When Ti2ClF7 (C2/c) is calculated with r²SCAN, the magnetic moment per formula unit is 0.00 μB.
When Fe<sub>4</sub>Ir<sub>4</sub>Mn<sub>4</sub>Al<sub>3</sub>Ga (P-43m, No. 215) is calculated with PBEsol (remark: another spin order may be lower), the magnetic moment is 23.41 μB per formula unit.
When Mg5VO6 (C2/m) is calculated with r²SCAN, the magnetic moment is 0.00 μB/formula unit.
We ran HSE06 on Dy<sub>2</sub>(SeO<sub>4</sub>)<sub>3</sub> (Pbcn, No. 60) (remark: 4f moments left out) and found that its total magnetic moment per formula unit is 0.00 μB.